We ran r²SCAN on HfIrSn (#189) and found that its mass density is 14.31 g/cm3, its signed distance to the hull of all other phases (positive above) is 45 meV atom⁻¹, its atomisation energy per atom is 6.34 eV per atom and its electronic DOS g(EF) is 0.17 per eV per atom.
We ran r²SCAN on the 121Sb Mössbauer parameters of MgNi5Sb (#123) and found that its isomer shift at Sb nuclei (InSb standard) is 1.95 mm/s, its quadrupole coupling eQV_zz at the Sb site is 2.65 mm/s, its Vzz(Sb) is -6.04 ×10²¹ V/m² and its η of the EFG at Sb is 0.00.
When La2AgScSe5 (#36) is calculated with r²SCAN, the r2SCAN Eg w/o SOC is 0.39 eV.
When CrIrP (#62) is calculated with r²SCAN, the N(EF) is 0.054 per eV per atom.